Computed values

According to DFT (PBE), Hf4Ti4Co7In15 [Imm2] has a unit-cell volume of 1094 Å³, a number of atoms in the cell of 60 and a volume per atom of 18.24 Å³.